Calculated properties

r2SCAN+rVV10 run on KCu₂NbS₄ (Ama2) finished: cell volume = 729.3 Å³, number of formula units Z = 4